orthorhombic Mg-Pt-Al compound MgPt2Al5 in Immm by DFT-r2SCAN => energy above the ground-state hull 89 meV per atom, energy of cohesion 4.55 eV/atom, DOS(E_F) 0.33 per eV per atom, band value of the electronic specific heat coefficient 6.16 mJ/(mol K²), crystallographic density D_x 6.66 g/cm^3, heat of formation with spin-orbit effects included -0.668 eV/atom
monoclinic Nb-Pt-Al compound Nb3Pt4Al2 in C2/m by DFT-r2SCAN => energy above the ground-state hull 0.0 meV per atom, energy of cohesion 6.31 eV/atom, DOS(E_F) 0.34 per eV per atom, band value of the electronic specific heat coefficient 7.29 mJ/(mol K²), crystallographic density D_x 13.1 g/cm^3, heat of formation with spin-orbit effects included -0.834 eV/atom
monoclinic Ni2NbTe2Se in P21/m by r²SCAN+rVV10 => energy above the ground-state hull 38 meV per atom, energy of cohesion 4.52 eV/atom, DOS(E_F) 0.42 per eV per atom, band value of the electronic specific heat coefficient 6.00 mJ/(mol K²), crystallographic density D_x 7.01 g/cm^3, heat of formation with spin-orbit effects included -0.466 eV/atom
monoclinic Mn2SiGe in P21, (001) biaxial strain, ε = +1.6% by PBEsol+DMFT => linear specific heat coefficient γ 29.304 mJ/(mol K²)
tetragonal Hf-Ti-Ga compound HfTi2Ga2(1 0 0) slab in P4/mbm, 3.6 Å slab by PBEsol+DMFT => linear specific heat coefficient γ 19.130 mJ/(mol K²)
CaMg5As4 in P-3m1 by PET-OMAD-S (machine-learned potential) => wavenumber of the lowest-lying optical phonon at the Brillouin zone centre (negative if imaginary) 63.15 cm-1, orientation-averaged linear thermal expansion coefficient α_L(300 K) 16.63 ppm/°C, average Grüneisen parameter at room temperature 1.462, C_p at room temperature 237.2 J/(mol K), third-law entropy at 298.15 K 322.5 J/(mol K)
hexagonal Ca6GaN5 (calcium gallium nitride) in P63/mcm by DFT-r2SCAN => C_V at 50 K 37 J/(mol K), C_V at 100 K 116 J/(mol K), C_V at 200 K 211 J/(mol K), C_V at 298 K 250 J/(mol K), C_V at 600 K 284 J/(mol K), C_V at 1000 K 294 J/(mol K)
AgCoI4 in I-4 by r²SCAN+U+rVV10 => energy above the ground-state hull 80 meV per atom, DOS(E_F) 0.79 per eV per atom, band value of the electronic specific heat coefficient 11.22 mJ/(mol K²), crystallographic density D_x 5.30 g/cm^3, heat of formation with spin-orbit effects included -0.151 eV/atom
tetragonal Zr-Cr-In compound Zr2CrIn in P4/mmm by DFT-r2SCAN => energy above the ground-state hull 185 meV per atom, energy of cohesion 4.39 eV/atom, DOS(E_F) 0.74 per eV per atom, band value of the electronic specific heat coefficient 6.96 mJ/(mol K²), crystallographic density D_x 7.31 g/cm^3
cubic Ni-Ag compound Ni7Ag in Fm-3m by PBEsol+DMFT => linear specific heat coefficient γ 173.12 mJ/(mol K²)
V4Zr in I4/m by PBEsol+DMFT => linear specific heat coefficient γ 26.460 mJ/(mol K²)
orthorhombic La4GeSiSe2 in Imma by r²SCAN+rVV10 => energy above the ground-state hull 43 meV per atom, energy of cohesion 5.51 eV/atom, DOS(E_F) 0.15 per eV per atom, band value of the electronic specific heat coefficient 2.80 mJ/(mol K²), crystallographic density D_x 5.70 g/cm^3
layered alpha-AlLiO2 by DFT-r2SCAN => C_V at 50 K 1.6 J/(mol K), C_V at 100 K 12.4 J/(mol K), C_V at 200 K 45.6 J/(mol K), C_V at 298 K 67.2 J/(mol K), C_V at 600 K 89.6 J/(mol K), C_V at 1000 K 96.0 J/(mol K) [observed: heat capacity 67.83 J/(mol K) (α, 298.15 K)]
hexagonal Zr-Al compound Zr2Al in P63/m by a learned potential, harmonic, on a structure that the potential relaxed and DFT didn't => first phononic band gap edge ratio from a machine-learned interatomic potential (upper/lower, 1 when there is no gap) 1.25, ZPE (MLIP) 34.1 meV per atom, harmonic lattice entropy at 298 K from ML force field phonons 94.2 J/(mol K)
CoNiGe in Pmc21, (100) surface, 9.4 Å film by PBEsol+DMFT => linear specific heat coefficient γ 22.527 mJ/(mol K²)
cubic Ca-La-Rh compound CaLa3Rh in Pm-3m by DFT-r2SCAN => energy above the ground-state hull 78 meV per atom, energy of cohesion 4.17 eV/atom, DOS(E_F) 1.43 per eV per atom, band value of the electronic specific heat coefficient 16.80 mJ/(mol K²), crystallographic density D_x 4.98 g/cm^3
tetragonal Ca2PdCu3Ge4 (calcium palladium copper germanide) in P-4m2 by DFT-r2SCAN => energy above the ground-state hull 49 meV per atom, energy of cohesion 3.99 eV/atom, DOS(E_F) 0.40 per eV per atom, band value of the electronic specific heat coefficient 9.5 mJ/(mol K²), crystallographic density D_x 6.28 g/cm^3
amorphous La52Al48 oxide by r²SCAN+rVV10 (remark: a learned potential made the glass) => S_vib(300 K) 2.48 k_B per atom, ZPE 69.0 meV per atom
U3Ir3Sb4 in I-43d by DFT-r2SCAN => energy above the ground-state hull 0.0 meV per atom, energy of cohesion 5.47 eV/atom, DOS(E_F) 0.85 per eV per atom, band value of the electronic specific heat coefficient 20.1 mJ/(mol K²), crystallographic density D_x 13 g/cm^3, heat of formation with spin-orbit effects included -0.704 eV/atom
triclinic Ge2O3F2 in P-1 by DFT-r2SCAN => C_V at 50 K 9.8 J/(mol K), C_V at 100 K 41.3 J/(mol K), C_V at 200 K 95.9 J/(mol K), C_V at 298 K 126.0 J/(mol K), C_V at 600 K 158.9 J/(mol K), C_V at 1000 K 168.7 J/(mol K)
monoclinic Zr-Ni-Zn compound Zr2Ni3Zn9 in C2/c by DFT-r2SCAN => energy above the ground-state hull 32 meV per atom, energy of cohesion 3.03 eV/atom, DOS(E_F) 0.40 per eV per atom, band value of the electronic specific heat coefficient 13.3 mJ/(mol K²), crystallographic density D_x 7.87 g/cm^3
tetragonal WCr2PtN (tungsten chromium platinum nitride) in P4/mmm by PBEsol+DMFT => linear specific heat coefficient γ 37.790 mJ/(mol K²)
orthorhombic Hf-Zr-Fe compound HfZrFe10 in Pmmm by DFT-r2SCAN => energy above the ground-state hull 101 meV per atom, energy of cohesion 4.91 eV/atom, DOS(E_F) 0.48 per eV per atom, band value of the electronic specific heat coefficient 13.6 mJ/(mol K²), crystallographic density D_x 8.32 g/cm^3, heat of formation with spin-orbit effects included -0.022 eV/atom
orthorhombic ReFe2Si3 (rhenium iron silicide) in Cmmm by PBEsol+DMFT => linear specific heat coefficient γ 54.840 mJ/(mol K²)